Calculated properties

When a film of tetragonal BaSrTi$_{2}$O$_{6}$(100) [perovskite (110)] on cubic La$_{2}$Hf$_{2}$O$_{7}$(110) is calculated with r²SCAN+rVV10, the work of separation is 0.813 J/m², the shortest distance across is 1.91 Å and the interface dipole is 1.09 eV.